| crystal | symmetry | theory | result |
|---|---|---|---|
| monoclinic PtHf₃S₄Te₄ | #10 | r2SCAN+D3(BJ)-ATM | unit-cell volume 323.7 Å³; number of atoms in the cell 12 |
| orthorhombic Ga₂ZnRuNi₂ | #51 | r2SCAN | cell volume 148.9 Å³; number of atoms in the cell 12; volume per atom 12.41 Å³ |
| hexagonal Sn₃Hf₃O₂ | #189 | MACE-MPA-0 (machine-learned potential) | unit-cell volume (8 atoms) 160.4 Å³ |
| trigonal Cu₃Mg₃S₄Te₂ | #156 | r2SCAN+SOC | volume of the conventional unit cell (12 atoms) 270.0 Å³ |
| BaSrCd2O2S2 | P3m1 | r2SCAN+D3(BJ) | cell volume 179.2 Å³; number of formula units Z 1 |
| monoclinic Bi₂MoO₁₀Te₂ | #15 | r2SCAN+rVV10 | unit-cell volume (60 atoms) 855.6 Å³ |
| hexagonal SnPt₃ | #194 | r2SCAN | volume of the conventional unit cell (Z = 2) 130.8 Å³ |
| monoclinic TlIn₂(OH)F₈·H₂O | #11 | HSE06+D3 | unit-cell volume 437.8 Å³; number of formula units Z 2; volume per atom 13.68 Å³ |
| monoclinic Ge₂Si | #12 | r2SCAN | cell volume 262.5 Å³; number of atoms in the cell 12; volume per atom 21.88 Å³ |
| PtCu2 | P-3m1 | EAM (force field) | unit cell volume (Z = 2) 75.12 Å³ |
| CuPt-ordered GaP₀.₅As₀.₅ | - | PBEsol | volume of the conventional unit cell (hexagonal axes, 12 atoms) 256.1 Å³ |
| Hg2BiBr | P3m1 | PBE | volume of the unit cell (4 atoms) 138.6 Å³ |